Simulation summary

## rhombohedral CsUO2(NO3)3 in R-3c
r²SCAN results
energy above hull: 0.0 meV/atom
cohesive energy: 4.53 eV/atom
density: 3.70 g/cm³
formation energy with spin-orbit coupling: -1.298 eV/atom

## monoclinic Rb2Re3S6 in C2/c
r²SCAN results
energy above hull: 0.0 meV/atom
cohesive energy: 4.75 eV/atom
density: 6.05 g/cm³
formation energy with spin-orbit coupling: -0.918 eV/atom

## Cs2Sn3Cl8 in C2/m
r²SCAN+rVV10 results
energy above hull: 85 meV/atom
cohesive energy: 3.26 eV/atom
density: 3.37 g/cm³
formation energy with spin-orbit coupling: -1.522 eV/atom

## Ag2CdZn3Ga2S8 in P1
r²SCAN results
energy above hull: 8 meV/atom
cohesive energy: 3.31 eV/atom
density: 4.50 g/cm³

## orthorhombic ordered Sr0.5Ca0.5H2 in Pnma
r²SCAN results
energy above hull: 16 meV/atom
cohesive energy: 2.85 eV/atom
density: 2.74 g/cm³

## monoclinic CsNaNpTe3 in P21/m
r²SCAN+rVV10 results
energy above hull: 98 meV/atom
cohesive energy: 3.55 eV/atom
density: 5.46 g/cm³
formation energy with spin-orbit coupling: -1.153 eV/atom

## Cs3Ca2F7 in I4/mmm
r²SCAN results
energy above hull: 0.0 meV/atom
cohesive energy: 4.63 eV/atom
density: 4.19 g/cm³

## rhombohedral Ba2AgN in R3m
r²SCAN+rVV10 results
energy above hull: 82 meV/atom
cohesive energy: 3.54 eV/atom
density: 5.83 g/cm³

## orthorhombic inverse perovskite Ca3SiO in Pnma
r²SCAN results
energy above hull: 0.0 meV/atom
cohesive energy: 4.39 eV/atom
density: 2.63 g/cm³

## rhombohedral RbCuCl2 in R-3m
r²SCAN+rVV10 results
energy above hull: 127 meV/atom
cohesive energy: 3.25 eV/atom
density: 2.35 g/cm³

## rhombohedral LaNd3O6 in R-3
r²SCAN results
remark: 4f levels left out
energy above hull: 35 meV/atom
density: 6.30 g/cm³

## orthorhombic LiH2I in Cmcm
r²SCAN+rVV10 results
energy above hull: 22 meV/atom
cohesive energy: 2.60 eV/atom
density: 2.85 g/cm³
formation energy with spin-orbit coupling: -0.655 eV/atom

## orthorhombic BaNd2S4 in Pnma
r²SCAN+rVV10 results
remark: 4f levels left out
energy above hull: 0.0 meV/atom
density: 4.92 g/cm³
expt.: density 4.83 g/cm³ (CaFe2O4 type, X-ray density)

## triclinic Li2SrIrF8 in P-1
r²SCAN results
energy above hull: 76 meV/atom
cohesive energy: 4.38 eV/atom
density: 4.53 g/cm³
formation energy with spin-orbit coupling: -2.798 eV/atom

## trigonal CoRuAsO6 in P-31c
r²SCAN+U results
energy above hull: 32 meV/atom
density: 5.89 g/cm³

## monoclinic C14H16N2O4 in Pc
r²SCAN+rVV10 results
energy above hull: 164 meV/atom
cohesive energy: 4.91 eV/atom
density: 1.43 g/cm³

## pyrochlore Tm2Mn2O7
r²SCAN+U results
remark: 4f levels left out
energy above hull: 0.0 meV/atom
density: 7.87 g/cm³
net moment without 4f moments: 6 μB per formula unit

## rhombohedral Fr3YbF6 in R-3m
r²SCAN results
energy above hull: 0.0 meV/atom
density: 6.12 g/cm³
formation energy with spin-orbit coupling: -3.392 eV/atom

## Pb3Si2O7 in R-3c
r²SCAN results
energy above hull: 0.0 meV/atom
cohesive energy: 5.33 eV/atom
density: 6.72 g/cm³
formation energy with spin-orbit coupling: -2.110 eV/atom
expt.: density 6.84 g/cm³

## Ag2Te in P-3m1
r²SCAN+rVV10 results
energy above hull: 15 meV/atom
cohesive energy: 3.01 eV/atom
density: 8.07 g/cm³
formation energy with spin-orbit coupling: -0.062 eV/atom
expt.: Ag2Te (P21/c): cohesive energy 2.82 eV per atom (heats of formation); Ag2Te (hessite, monoclinic, P21/c): density 8.4 g/cm³ (specific gravity of mineral); Ag2Te (monoclinic, P21/c): formation enthalpy -36 kJ/mol (298 K)

## K8HBr3Cl4 in R-3m
r²SCAN+rVV10 results
energy above hull: 18 meV/atom
cohesive energy: 3.12 eV/atom
density: 2.29 g/cm³

## LaPtCl in R-3m
r²SCAN+rVV10 results
energy above hull: 67 meV/atom
cohesive energy: 5.76 eV/atom
density: 7.68 g/cm³
formation energy with spin-orbit coupling: -1.842 eV/atom

## monoclinic Li2MnNpCl8 in P2/m
r²SCAN+U+rVV10 results
energy above hull: 31 meV/atom
density: 3.50 g/cm³
formation energy with spin-orbit coupling: -1.946 eV/atom

## Cs2NiFe(CN)6 in Fm-3m
r²SCAN results
energy above hull: 12 meV/atom
cohesive energy: 5.52 eV/atom
density: 3.35 g/cm³

## trigonal ZnNiSnF6 in P312
r²SCAN+U results
energy above hull: 50 meV/atom
density: 4.75 g/cm³
formation energy with spin-orbit coupling: -2.390 eV/atom

## rhombohedral InGa2NpCl6 in R3
r²SCAN+rVV10 results
energy above hull: 168 meV/atom
cohesive energy: 3.59 eV/atom
density: 4.04 g/cm³
formation energy with spin-orbit coupling: -1.413 eV/atom

## monoclinic Tl3Sm2DyS6 in C2/m
r²SCAN+rVV10 results
remark: 4f levels left out
energy above hull: 1 meV/atom
density: 6.64 g/cm³
formation energy with spin-orbit coupling: -1.681 eV/atom

## monoclinic LaAg(IO3)4 in Cc
r²SCAN+rVV10 results
energy above hull: 7 meV/atom
cohesive energy: 3.55 eV/atom
density: 5.50 g/cm³
formation energy with spin-orbit coupling: -0.899 eV/atom

## trigonal RbMgPuCl6 in P-31c
r²SCAN+U results
energy above hull: 25 meV/atom
density: 3.21 g/cm³

## rhombohedral LaZnSbO in R-3m
r²SCAN results
energy above hull: 79 meV/atom
cohesive energy: 4.56 eV/atom
density: 6.42 g/cm³
formation energy with spin-orbit coupling: -1.867 eV/atom

## SrYbF5 in C2/c
r²SCAN results
energy above hull: 0.0 meV/atom
cohesive energy: 5.37 eV/atom
density: 6.35 g/cm³
formation energy with spin-orbit coupling: -4.216 eV/atom

## monoclinic In2NpI4Br2 in C2/m
r²SCAN+U results
energy above hull: 144 meV/atom
density: 4.83 g/cm³